## Nb3N (space group C2221)
DFT-PBEsol results
unit cell volume (Z = 4): 234.1 Å³

## ZrNbSe2Te2 (space group P2/m)
DFT (LDA) results
volume of the unit cell: 141.4 Å³
number of atoms in the cell: 6

## K15Ga7Al8O28(NH2)F3 (space group P1)
DFT-HSE06 results
volume of the conventional unit cell: 961.3 Å³
number of formula units Z: 1

## Hf3TiO8 (space group Amm2)
DFT-PBEsol results
unit cell volume: 256.0 Å³
number of formula units Z: 2
volume per atom: 10.67 Å³

## SbSeBr (space group Pnma)
HSE06+D3 results
unit cell volume (Z = 4): 325.1 Å³

## MnGe(SO4)3 (space group R3c)
r²SCAN+U results
volume of the conventional unit cell (hexagonal axes, 102 atoms): 1311 Å³

## Al2GeTe (space group I-42d)
HSE06+D3 results
unit cell volume: 411.5 Å³
number of formula units Z: 4

## HfZr2N3 (space group I4/mmm)
MACE-MPA-0 (machine-learned potential) results
cell volume V: 144.7 Å³
number of atoms in the cell: 12